Q: What does r²SCAN+DMFT at 600 K with a fixed double counting give for MnRhAs (P-62m)?
A: The sensitivity of the electrical resistivity to a factor-of-ten decrease in the assumed scattering rate is 5 %, the thermoelectric power factor S²σ of the paramagnetic phase at 600 K from DMFT is 0.3 μW/(cm K²) and the κ_el (DMFT, PM phase, T = 600 K) is 7.4 W/m-K.

Q: What does r²SCAN+DMFT at 600 K with a fixed double counting give for trigonal DyFe₂Al (P3̄m1)?
A: The sensitivity of the electrical resistivity to a factor-of-ten decrease in the assumed scattering rate is 5 %, the thermoelectric power factor S²σ of the paramagnetic phase at 600 K from DMFT is 0.0 μW/(cm K²) and the κ_el (DMFT, PM phase, T = 600 K) is 9.5 W/m-K.

Task: estimate the r²SCAN+DMFT at 600 K with a fixed double counting result for L12 FePd₃ (Pm3̄m) (double counting: fixed, bands: r2scan, kelvin: 600).
Answer: sensitivity of the electrical resistivity to a factor-of-ten decrease in the assumed scattering rate 43 % and κ_el (DMFT, PM phase, T = 600 K) 20.0 W/m-K